Calculated properties

1. CdCuAgSiTe4 (space group I-4, #82), at 300 kelvin: r2SCAN+rVV10 median free path (heat carriers) 74 nm, median speed (heat carriers) 1.7 km/s, median lifetime (heat carriers) 42 ps
2. SC16 GaAs (space group Pa-3), at 600 K: r²SCAN median free path (heat carriers) 83 nm, median speed (heat carriers) 2.6 km/s, median lifetime (heat carriers) 33 ps
3. Mg3NiO4 (magnesium nickel oxide) (space group Pm-3m, #221), at 300 kelvin: r2SCAN+U median free path (heat carriers) 200 nm, median speed (heat carriers) 5.2 km/s, median lifetime (heat carriers) 35 ps
4. CaTiF5 (calcium titanium fluoride) (space group C2/c, #15), at 300 kelvin: r2SCAN+U median free path (heat carriers) 1.8 nm, median speed (heat carriers) 3.0 km/s, median lifetime (heat carriers) 0.69 ps
5. BaCaSi (space group P4/nmm), at 600 K: r²SCAN median free path (heat carriers) 3.0 nm, median speed (heat carriers) 2.0 km/s, median lifetime (heat carriers) 1.9 ps
6. CoSb2O4 (space group P42/m, #84), at 300 kelvin: r2SCAN+U median free path (heat carriers) 16 nm, median speed (heat carriers) 1.9 km/s, median lifetime (heat carriers) 8.3 ps
7. AgSbS (space group Pnma, #62), at 300 kelvin: r2SCAN+rVV10 median free path (heat carriers) 3.9 nm, median speed (heat carriers) 1.3 km/s, median lifetime (heat carriers) 3.0 ps
8. ordered ZnTe0.5Se0.5 (space group P-4m2, #115), at 600 kelvin: r2SCAN+rVV10 median free path (heat carriers) 70 nm, median speed (heat carriers) 2.1 km/s, median lifetime (heat carriers) 30 ps
9. CuAl5Se8 (copper aluminum selenide) (space group P-42m, #111), at 600 kelvin: r²SCAN median free path (heat carriers) 46 nm, median speed (heat carriers) 2.2 km/s, median lifetime (heat carriers) 19 ps
10. K2Hf3OF12 (space group R-3m), at 300 K: r²SCAN median free path (heat carriers) 18 nm, median speed (heat carriers) 2.3 km/s, median lifetime (heat carriers) 6.2 ps
11. trirutile ZnSb2O6, at 600 kelvin: r²SCAN median free path (heat carriers) 30 nm, median speed (heat carriers) 3.7 km/s, median lifetime (heat carriers) 7.0 ps
12. AlGeSe3 (space group P-31m), at 300 K: r2SCAN+rVV10 median free path (heat carriers) 75 nm, median speed (heat carriers) 2.8 km/s, median lifetime (heat carriers) 19 ps
13. Y2OS2 (space group P21/c, #14), at 300 kelvin: r²SCAN median free path (heat carriers) 36 nm, median speed (heat carriers) 2.9 km/s, median lifetime (heat carriers) 11 ps
14. Y3BiO7 (yttrium bismuth oxide) (space group P-1, #2), at 300 kelvin: r²SCAN median free path (heat carriers) 49 nm, median speed (heat carriers) 3.2 km/s, median lifetime (heat carriers) 13 ps
15. RhSbP (space group P21/c, #14), at 600 kelvin: r²SCAN median free path (heat carriers) 68 nm, median speed (heat carriers) 3.1 km/s, median lifetime (heat carriers) 20 ps
16. Ca2CuAlO5 (space group Ima2), at 300 K: r²SCAN median free path (heat carriers) 23 nm, median speed (heat carriers) 3.9 km/s, median lifetime (heat carriers) 5.3 ps
17. Ti3O (space group P-31c), at 300 K: r²SCAN median free path (heat carriers) 45 nm, median speed (heat carriers) 4.1 km/s, median lifetime (heat carriers) 11 ps
18. Mg2SiO4 (space group P-3m1, #164), at 600 kelvin: r²SCAN median free path (heat carriers) 6.4 nm, median speed (heat carriers) 4.6 km/s, median lifetime (heat carriers) 1.4 ps
19. GaAlSe3 (gallium aluminum selenide) (space group Cc, #9), at 600 kelvin: r2SCAN+rVV10 median free path (heat carriers) 42 nm, median speed (heat carriers) 2.2 km/s, median lifetime (heat carriers) 18 ps
20. NaAg3O2 (sodium silver oxide) (space group Ibam, #72), at 300 kelvin: r²SCAN median free path (heat carriers) 8.0 nm, median speed (heat carriers) 1.4 km/s, median lifetime (heat carriers) 6.2 ps
21. ZnSeO3 (space group P21/c, #14), at 300 kelvin: r²SCAN median free path (heat carriers) 26 nm, median speed (heat carriers) 2.1 km/s, median lifetime (heat carriers) 10 ps
22. YGeF7 (space group P21/c, #14), at 300 kelvin: r²SCAN median free path (heat carriers) 31 nm, median speed (heat carriers) 3.0 km/s, median lifetime (heat carriers) 8.7 ps
23. Ra3TiS5 (radium titanium sulfide) (space group I4/mcm, #140), at 300 kelvin: r2SCAN+rVV10 median free path (heat carriers) 16 nm, median speed (heat carriers) 1.8 km/s, median lifetime (heat carriers) 8.1 ps
24. LaCrS3 (lanthanum chromium sulfide) (space group Pnma, #62), at 300 kelvin: r²SCAN median free path (heat carriers) 37 nm, median speed (heat carriers) 2.8 km/s, median lifetime (heat carriers) 11 ps